Computed values

According to r2SCAN+rVV10, Cs3AgCd2Br8 in P-3m1 has an electron mass (in the ab plane) of 0.31 m_e and an electron mass (along c) of 0.58 m_e.
According to r2SCAN, SbP4O12 in C2/c has a hole mass (at 21° from the normal to the ab plane) of 18 m_e, a hole mass (along b) of 40 m_e and a hole mass (along [10−1]) of 48 m_e.
At the r2SCAN level, SnSO4 in P2_1/c shows an energy above hull of 45 meV/atom, a cohesive energy of 4.39 eV/atom, a density of 3.92 g/cm³ and a formation energy with spin-orbit coupling of -1.459 eV/atom. Measurements on SnSO4 (Pnma) find a formation enthalpy of -887 kJ/mol (298.15 K). Measurements on SnSO4 (orthorhombic, Pnma) find a density of 4.15 g/cm³ (298 K).
According to r2SCAN, a (0 1 0)-oriented Pb3SSe2 surface in C2/c (12.8 Å film) has a surface ionization energy of 4.72 eV.
According to PBEsol, HfAgZn in P-62m has a density of states within about 0.4 eV of the Fermi level of 0.533 states/eV per atom.
According to BEEF-vdW, Lu4NbV3Si4 in I-42m has a density of states within about 0.4 eV of the Fermi level of 0.718 states/eV per atom and a spin polarisation near the Fermi level of 5.31 %.
According to r2SCAN, cubic Sc2O3 in Ia-3 has an electron Frohlich coupling of 2.31, an electron polaron binding of 205 meV, an electron polaron mass of 1.8 m_e, a hole Frohlich coupling of 4.02, a hole polaron binding of 365 meV and a hole polaron mass of 10 m_e.
According to HSE06, NaNiIrO4 in Imma has a theoretical band gap of 0.99 eV.
At the r2SCAN level, SrBeAsH in P3m1 shows a mean Bader basin volume (Sr) of 17.9 Å³, a mean Bader basin volume (Be) of 2.9 Å³, a mean Bader basin volume (As) of 35.6 Å³ and a mean Bader basin volume (H) of 9.1 Å³.
According to HSE06+D3, Sb4Te3SeBr4 in P3m1 has a theoretical band gap of 1.30 eV.
According to r2SCAN + spin-orbit coupling, Fe5Co6Si in Immm has a spin magnetisation of 2.17 T.
According to r2SCAN, Ni7Pt2Cu in P-1 has an electrons per atom (filled shells, Ni 3d) of 8.8, a band centre from the Fermi level (filled shells, Ni 3d) of -2.18 eV, an electrons per atom (filled shells, Pt 5d) of 9.0, a band centre from the Fermi level (filled shells, Pt 5d) of -4.06 eV, an electrons per atom (filled shells, Cu 3d) of 9.7 and a band centre from the Fermi level (filled shells, Cu 3d) of -3.00 eV.
According to r2SCAN, LaYSn6 in P4/mmm has a unscreened plasma energy of free electrons of 6.88 eV, a lowest plasmon of 13.57 eV, a plasmonic quality −ε1/ε2 at 633 nm of 0.71, a sunlight absorbed by an opaque piece of 24 %, a daylight through a 10 nm film of 18 % and a width of hyperbolic range of 0.00 eV.
At the r2SCAN+rVV10 level, Au(111) [Fm-3m] on GdNbO4(010) [C2/c] (remark: this method failed a lab check: work of separation) shows a work of separation of 0.57 J/m².
According to HSE06, FeOF in Pnma has a theoretical band gap of 3.97 eV.
According to r2SCAN0, In3AlAs2Sb2 in Fmm2 has a theoretical smallest direct gap of 1.232 eV.
At the r2SCAN level, LaVO4 in P21/c shows a static permittivity of 15.2.
According to r2SCAN, NbMnFeSn in F-43m has a states at the Fermi level of 0.38 per eV per atom.
At the r2SCAN+rVV10 level, AuGeF6 in P-1 shows an elastic constant (C44) of 22.1 GPa, an elastic constant (C55) of 31.5 GPa, an elastic constant (C66) of 15.2 GPa, an elastic constant (C14) of -15.6 GPa, an elastic constant (C15) of 9.7 GPa and an elastic constant (C16) of -0.6 GPa.
According to r2SCAN+U, LiNiAsO4 in Pnma has an elastic constant (C44) of 52.2 GPa, an elastic constant (C55) of 59.7 GPa and an elastic constant (C66) of 62.7 GPa.
According to HSE06 + spin-orbit coupling, hole-type charge carriers in Cu3TaSe2S2 in Cmm2 has a highest power factor over relaxation time (300 K) of 14 ×10¹⁰ W/(m K² s), a highest power factor over relaxation time (600 K) of 37 ×10¹⁰ W/(m K² s) and a highest power factor over relaxation time (900 K) of 55 ×10¹⁰ W/(m K² s).
According to r2SCAN, Ag2Nb2SeS5 in Cm has a density of states within about 0.2 eV of the Fermi level of 0.038 states/eV per atom.
At the r2SCAN with HSE06 band edges level, a Tb substitutional on Cu in CuSi2P3 in Cc (remark: further charges may be stable; 4f levels left out) shows a transition level above valence band (+2/+1) of 0.69 eV, a transition level below conduction band (+2/+1) of 0.29 eV, a transition level above valence band (+1/0) of 0.94 eV and a transition level below conduction band (+1/0) of 0.04 eV.
At the r2SCAN, Reuss's bound at 300 K level, Lu2Si2O7 in C2/m shows a Reuss bulk modulus at 300 K by r2SCAN of 154.7 GPa.
According to r2SCAN+rVV10, TlCrGeSe3 in P21/m has an electron density of states mass of 1.2 m_e, an effective density of conduction states at 300 K of 3.4e+19 per cm³, a distance to the next conduction band of its spin of 0.00 eV, a distance to the conduction bottom of the other spin of 0.71 eV, a hole mass of 0.38 m_e and a hole density of states mass of 0.94 m_e.
At the r2SCAN level, Ga6AlNSb6 in Imm2 shows a density of states within about 0.4 eV of the Fermi level of 0.076 states/eV per atom.
At the r2SCAN level, LaY2Pt in Cmcm shows a plasma frequency of 2.55 eV, a rms Fermi velocity of 2.95 ×10⁵ m/s, a resistivity times mean free path of 24.1 ×10⁻¹⁶ Ω m², a lowest plasma frequency of 2.15 eV, a highest plasma frequency of 2.84 eV and a resistivity times mean free path along best axis of 20.6 ×10⁻¹⁶ Ω m².
According to r2SCAN, Sr2Au3As in Fmmm has a unscreened plasma energy of free electrons of 3.14 eV, a least unscreened plasma energy over polarisations of 0.93 eV, a lowest plasmon of 9.36 eV, a plasmonic quality −ε1/ε2 at 633 nm of 0.02, a sunlight absorbed by an opaque piece of 51 % and a daylight through a 10 nm film of 37 %.
At the r2SCAN + spin-orbit coupling level, Sc2Co3Pt in P6_3/mmc shows an orbital moments (spins along c, Co) of 0.065 μB, an orbital moments (spins along c, Pt) of 0.021 μB, an orbital moments (spins along a, Co) of 0.065 μB and an orbital moments (spins along a, Pt) of 0.018 μB.
According to r2SCAN, NaAlUO5 in C2/c has an electron density of states mass of 43 m_e, an effective density of conduction states at 300 K of 7.1e+21 per cm³, a distance to the next conduction band of 0.00 eV, a hole mass of 3.9 m_e, a hole density of states mass of 9.5 m_e and an effective density of valence states at 300 K of 7.4e+20 per cm³.
According to HSE06 with r2SCAN's spin-orbit shift, a bilayer with HfSSe on top of Mo0.25W0.75Se2 has a theoretical lower sheet's gap of 1.741 eV and a theoretical upper sheet's gap of 1.411 eV.
According to r2SCAN, Mn2Ga2Sn3Si2 in I4/mmm has a net moment of 0.00 μB/atom.